Crystal  Symmetry  Method  States at the Fermi level [per eV per atom]
Hf3Rh4Al  P4/mmm  r²SCAN  0.59
Gd3Au4Al2  #12  r²SCAN  0.51
Ti4NbRu5  #123  r²SCAN  0.35
HfNi6Al6  Immm  r²SCAN  0.49
VPd8In2  C2/m  r²SCAN  0.48
ScTiGe  #139  r²SCAN  0.52
LaPtAl2Si  #107  r²SCAN  0.25
Sr6Au2N  #14  r²SCAN  0.55
TiRh2Pd  #123  r²SCAN  0.73
LaFeRuGe2  #119  r²SCAN  0.50
Ba7ZnBi2O2  I4/mmm  r2SCAN+rVV10  0.18
Rh2HfGe  I4/mmm  r²SCAN  0.21
Ca2Au3Al4Sn  #115  r²SCAN  0.38
CrTiSe3  #11  r²SCAN  0.20
Hf3AlO  #63  r²SCAN  0.47
FePdCu  #11  r²SCAN  0.44
MoNi3Pd3  #176  r²SCAN  0.57
BaAsS3  #33  r2SCAN+rVV10  0.16
Mg15Mn  #187  r²SCAN  0.38
MnAgAu2  #119  r²SCAN  0.31
MnCu8Ga2  #12  r²SCAN  0.27
ErFe6Ga6  #71  r²SCAN  0.39
CrNbSe4S  P21/m  r2SCAN+rVV10  0.26
Sc3Rh3Ge2As  #189  r²SCAN  0.39
NbAu2Zn  #123  r²SCAN  0.63
W4Mn3  #191  r²SCAN  0.59
Y4Mg3Co  P4/mmm  r²SCAN  0.70
BaMg3Zn  #194  r²SCAN  0.68
ScPt2ZnGa2  P-3m1  r²SCAN  0.41
TiMnAl  #38  r²SCAN  0.69
Fe5CoSi2  P-4m2  r²SCAN  0.57
Sc3TiPt12  #123  r²SCAN  0.59